Computed values

Y-Mg-Sn compound YMgSn in P6̄2m, hexagonal; DFT-r2SCAN; ρλ along the worst axis: 49.0 ×10⁻¹⁶ Ω m²; charge-current spin polarization Pj: 10 %
Zr₂PdC (zirconium palladium carbide) in Cmcm, orthorhombic; DFT-r2SCAN; ρλ along the worst axis: 33.1 ×10⁻¹⁶ Ω m²
Fe-Ni-Pt compound Fe₃Ni₁₂Pt in P4/mmm, tetragonal; DFT-r2SCAN; ρλ along the worst axis: 12.1 ×10⁻¹⁶ Ω m²; charge-current spin polarization Pj: 71 %
Sr3Mg3Al8 in Immm; DFT-r2SCAN; ρλ along the worst axis: 47.4 ×10⁻¹⁶ Ω m²
Gd-Pd-Hg compound GdPdHg in P6̄2m, hexagonal; DFT-r2SCAN; ρλ along the worst axis: 19.4 ×10⁻¹⁶ Ω m²; charge-current spin polarization Pj: 19 %
KAg₂AmTe₄ (potassium silver americium telluride) in I4mm, tetragonal; r2SCAN+rVV10; ρλ along the worst axis: 486 ×10⁻¹⁶ Ω m²; charge-current spin polarization Pj: -45 %
La-Y-Zn-Ga compound LaYZn₂Ga₂ in P3̄m1, trigonal; DFT-r2SCAN; ρλ along the worst axis: 34.0 ×10⁻¹⁶ Ω m²
CePt₄P₂ (cerium platinum phosphide) in Pnma, orthorhombic; DFT-r2SCAN; ρλ along the worst axis: 78.0 ×10⁻¹⁶ Ω m²
Ba-In-Bi compound BaIn₃Bi₄ in C2/m, monoclinic; r2SCAN+rVV10; ρλ along the worst axis: 32.1 ×10⁻¹⁶ Ω m²
Cu-Ga compound Cu₃Ga in Imm2, orthorhombic; DFT-r2SCAN; ρλ along the worst axis: 9.94 ×10⁻¹⁶ Ω m²
Ag-Au compound Ag₅Au₃ in Cmmm, orthorhombic; DFT-r2SCAN; ρλ along the worst axis: 10.6 ×10⁻¹⁶ Ω m²
Ca₃Zn₂Ge₃ (calcium zinc germanide) in Cmcm, orthorhombic; DFT-r2SCAN; ρλ along the worst axis: 256 ×10⁻¹⁶ Ω m²